Simulation summary

We ran r2SCAN-L on Au4CaPd2 (space group I4/mmm) and found that its unit cell volume (Z = 2) is 265.9 Å³.
When CCe2Si2Tc2 (space group C2/m) is calculated with r2SCAN meta-GGA, the unit cell volume (14 atoms) is 257.6 Å³.
We ran r2SCAN meta-GGA on CaMn7O12 (space group Im-3) and found that its unit cell volume (40 atoms) is 398.4 Å³ and its volume per atom is 9.960 Å³.
We ran PET-OMat-S (machine-learned potential) on BaLa4 (space group I4/mmm) and found that its unit cell volume (Z = 2) is 405.5 Å³.
We ran HSE06 hybrid DFT on GePdSiTa (space group Pmn21) and found that its unit cell volume is 127.6 Å³ and its number of formula units Z is 2.
We ran rSCAN on RuAl2 (space group Fddd) and found that its unit cell volume is 329.8 Å³ and its number of atoms in the cell is 24.
We ran EAM (force field) on PdPtTa6 (space group Pm-3) and found that its unit cell volume (Z = 1) is 145.9 Å³.
We ran HSE06 hybrid DFT on BiSbF7 (space group P1) and found that its unit cell volume (18 atoms) is 329.8 Å³ and its volume per atom is 18.32 Å³.
When GeLi4N4O4Sn3 (space group P1) is calculated with MACE-MPA-0 (machine-learned potential), the unit cell volume is 207.9 Å³, the number of formula units Z is 1 and the volume per atom is 12.99 Å³.
When cubic Laves phase LaRu2 is calculated with HSE06 hybrid DFT, the unit cell volume (24 atoms) is 446.3 Å³ and the volume per atom is 18.59 Å³.
We ran HSEsol on orthoferrite FeO3Y and found that its unit cell volume (20 atoms) is 218.6 Å³.
We ran r2SCAN+rVV10 on NiS4Ta2 (space group P-3m1) and found that its unit cell volume is 115.6 Å³ and its number of atoms in the cell is 7.
We ran GGA-PBE on vacancy-ordered double perovskite Cs2WCl6 (space group Fm-3m) and found that its unit cell volume is 1076 Å³ and its number of atoms in the cell is 36.
When Al3FeGaNi3 (space group P4mm) is calculated with WC, the unit cell volume (8 atoms) is 94.60 Å³.
When Cl6GeNa2Pb (space group R3) is calculated with HSE06 hybrid DFT, the unit cell volume (hexagonal axes) is 900.1 Å³ and the number of atoms in the cell is 30.
We ran DFT-LDA on Bi2CaGeZn (space group P-6m2) and found that its unit cell volume (Z = 2) is 288.6 Å³.
When TmNpO4 (space group R-3m) is calculated with r2SCAN meta-GGA, the unit cell volume (hexagonal axes) is 222.5 Å³ and the number of atoms in the cell is 18.
We ran SevenNet-0 (machine-learned potential) on CKNO (space group R3m) and found that its unit cell volume (hexagonal axes) is 248.1 Å³, its number of formula units Z is 3 and its volume per atom is 20.67 Å³.
When GaInSe3 (space group R3m) is calculated with PBE+D3(BJ), the unit cell volume (hexagonal axes) is 380.8 Å³ and the number of formula units Z is 3.
When CoIrNi (space group Cmcm) is calculated with r2SCAN meta-GGA, the unit cell volume is 145.0 Å³ and the number of atoms in the cell is 12.
We ran MACE-MPA-0 (machine-learned potential) on Pt2CuAl (space group P4/mmm) and found that its unit cell volume (Z = 1) is 56.36 Å³.
We ran GGA-PBEsol on Cu3Si (space group P63/mmc) and found that its unit cell volume is 92.40 Å³ and its number of atoms in the cell is 8.
We ran r2SCAN meta-GGA on Al2HgTe4 (space group I-4) and found that its unit cell volume is 461.2 Å³ and its number of atoms in the cell is 14.
When Cs2KTiF6 (space group Fm-3m) is calculated with GGA-PBEsol, the unit cell volume (Z = 4) is 739.2 Å³.
We ran SCAN+rVV10 on PbFCl-type FLaSe (space group P4/nmm) and found that its unit cell volume is 122.2 Å³ and its number of atoms in the cell is 6.
We ran r2SCAN meta-GGA on O2Ru (space group P42/mnm) and found that its unit cell volume is 62.35 Å³ and its number of atoms in the cell is 6.
We ran r2SCAN meta-GGA on CrP (space group Pnma) and found that its unit cell volume (Z = 4) is 111.4 Å³.
When NbO6Rb2Ta (space group R3m) is calculated with PET-OMAD-S (machine-learned potential), the unit cell volume (hexagonal axes) is 396.8 Å³ and the number of formula units Z is 3.
When Sr2Zn4AlInSi2 (space group C2) is calculated with HSE06 hybrid DFT, the unit cell volume (20 atoms) is 415.3 Å³ and the volume per atom is 20.77 Å³.
We ran HSE06 hybrid DFT on CGeNbTi (space group P-3m1) and found that its unit cell volume is 109.1 Å³ and its number of atoms in the cell is 8.
We ran PET-OMat-S (machine-learned potential) on Pb3Zn2SeTe4 (space group R3m) and found that its unit cell volume (hexagonal axes) is 942.1 Å³, its number of formula units Z is 3 and its volume per atom is 31.40 Å³.
When half-Heusler NiSbSc is calculated with DFT-LDA, the unit cell volume is 213.0 Å³, the number of formula units Z is 4 and the volume per atom is 17.75 Å³.